formula & symmetry & method & remark & result \\
\hline
AgMnAlTe3 & P1 & DFT-PBEsol & - & unit-cell volume (6 atoms) 177.8 Å³ \\
CaNbF6 & R-3m & DFT-r2SCAN & - & cell volume V (hexagonal axes, 24 atoms) 453.1 Å³ \\
MoRu5Si4 & P4/mmm & DFT-PBEsol & - & unit-cell volume (10 atoms) 127.0 Å³; volume per atom 12.70 Å³ \\
PtSnTe & Pca21 & DFT-r2SCAN & - & unit cell volume 280.6 Å³; number of atoms in the cell 12 \\
Zn4Sn2TeSe5 & C2/m & DFT-PBEsol & - & unit cell volume (24 atoms) 515.9 Å³ \\
Sc2InGaO6 & R3 & DFT-r2SCAN & - & cell volume (hexagonal axes) 345.7 Å³; number of formula units Z 3 \\
CuCd2GaSe4 & Pmn21 & DFT-r2SCAN & - & cell volume V 402.6 Å³; number of atoms in the cell 16 \\
VCoH & Pmma & DFT-r2SCAN & - & cell volume (Z = 2) 51.36 Å³; volume per atom 8.560 Å³ \\
lithium tetrafluoroborate & I-4 & DFT-r2SCAN & - & unit cell volume (Z = 2) 176.5 Å³ \\
CoNi2Cu & P2/m & SevenNet-l3i5 (machine-learned potential) & - & unit cell volume (4 atoms) 44.52 Å³ \\
C4SBr4 & Pc & r2SCAN+rVV10 & - & unit cell volume 395.3 Å³; number of formula units Z 2; volume per atom 21.96 Å³ \\
BaSrPdGa & R3m & vdW-DF & doubtful: it relaxed to a cell whose proportions differ from the given one's by over 8% & unit cell volume (hexagonal axes) 442.7 Å³; number of formula units Z 3; volume per atom 36.89 Å³ \\
MgZnSe2 & Pna21 & r2SCAN+rVV10 & - & unit-cell volume 387.7 Å³; number of formula units Z 4 \\
Zr5Rh6Zn & Immm & DFT-r2SCAN & - & cell volume 407.5 Å³; number of formula units Z 2 \\
Sc2Ni9Ga & P4/mmm & DFT-HSE06 & doubtful: the cells may be in different spin or electronic states, so their differences needn't come from the stated change & cell volume (12 atoms) 145.9 Å³ \\
RbCsGaF5 & Pmmm & r2SCAN+D4 & - & unit-cell volume 158.8 Å³; number of atoms in the cell 8 \\
Ge3Si & C2/m & PET-OMAD-S (machine-learned potential) & - & cell volume V (16 atoms) 351.4 Å³; volume per atom 21.96 Å³ \\
titanium phosphide & Fm-3m & DFT-PBEsol & - & cell volume (Z = 4) 120.2 Å³ \\
CoPtAl2 & P21 & DFT-PBEsol & - & volume of the unit cell (Z = 2) 105.7 Å³ \\
K3NaSe2O6 & P-3 & r2SCAN+D3(BJ) & - & unit cell volume 199.6 Å³; number of formula units Z 1 \\
CaLa3Te4 & Cmmm & DFT (LDA) & - & unit cell volume (Z = 2) 502.2 Å³; volume per atom 31.39 Å³ \\
Hf3Si2N & P-3m1 & DFT-PBEsol & - & unit cell volume (6 atoms) 95.03 Å³ \\
WCo6Ga & Fm-3m & DFT-r2SCAN & - & cell volume (Z = 4) 369.0 Å³; volume per atom 11.53 Å³ \\
CsV3Sn3Sb2 & P3m1 & DFT-r2SCAN & - & volume of the unit cell 253.1 Å³; number of atoms in the cell 9 \\